DFT results

The (100) surface plane of Li4MgO3 in Pbcn was studied in RPBE (remark: on (100), next to Li and O), where its E_ads(dissociated H2, adjacent fragments, RPBE) equals -0.05 eV.